Computed values

1. P63/mmc GaS(0001) on P-3m1 CaMg2Sb2(0001): r2SCAN+rVV10 with HSE06 band edges hole barrier from GaS into CaMg<sub>2</sub>Sb<sub>2</sub> -2.23 eV, electron barrier from CaMg<sub>2</sub>Sb<sub>2</sub> into GaS -1.12 eV